Mo<sub>4</sub>Nb<sub>3</sub>W (#123) by HSE06 → computed bandgap 0.00 eV
Au<sub>5</sub>CaLa<sub>4</sub> (#123) by r2SCAN → ω<sub>p</sub> 4.50 eV, √⟨v_F²⟩ 5.39 ×10⁵ m/s, ρλ 13.8 ×10⁻¹⁶ Ω m², minimum plasma frequency 3.60 eV, ω<sub>p</sub>,max 4.89 eV, best-axis ρλ 11.8 ×10⁻¹⁶ Ω m²
AuCu<sub>3</sub>/aluminum nitride (0001) Schottky contact by r²SCAN with HSE06 band edges (remark: this method failed its lab check) → n-SBH 2.53 eV, p-SBH 3.08 eV
Mg<sub>2</sub>NiZn<sub>2</sub> (#72) by r2SCAN → Ni 3d electron count per atom (filled states) 9.1, Ni 3d-band center vs. E<sub>F</sub> (occupied states) -1.87 eV, Zn 3d electron count per atom (filled states) 10, Zn 3d-band center vs. E<sub>F</sub> (occupied states) -7.63 eV
Cu<sub>4</sub>Si<sub>4</sub>Zr<sub>3</sub> (#71) by r2SCAN → spectral reflectance R(λ) at 450 nm 53 %, spectral reflectance R(λ) at 550 nm 52 %, spectral reflectance R(λ) at 633 nm 49 %, spectral reflectance R(λ) at 650 nm 48 %
C<sub>11</sub>H<sub>13</sub>ClN<sub>2</sub>O (#2) by r²SCAN+rVV10 → electron m* (∥ a) 2.9 m₀, electron effective mass m<sub>e</sub>* at 15° from the (001) normal 25 m₀
LiNi<sub>4</sub>O<sub>8</sub> (#216), double counting: following, bands: pbesol, kelvin: 600 by PBEsol+DMFT at 600 K, paramagnetic → computed paramagnetic-phase band gap from dynamical mean-field theory 0.0 eV, mass renormalisation factor within DMFT 1.39, DMFT-calculated electronic heat capacity coefficient per f.u. 27.3 mJ/(mol K²), max. long-lived local moment m<sub>z</sub> (DMFT, PM phase) 0.26 μB, maximum instantaneous local moment along a single axis (DMFT) 1.23 μB
BaF<sub>4</sub>H<sub>2</sub>O<sub>2</sub>Te (#31) by r2SCAN → max. phonon frequency 3545 cm⁻¹, average phonon frequency 542 cm⁻¹, Debye temperature from the first moment of the phonon density of states 1039 K, widest phononic band gap 2315 cm⁻¹, E<sub>ZPE</sub> 100.7 meV/atom, c<sub>V</sub>(298 K) 0.490 kJ/(kg K)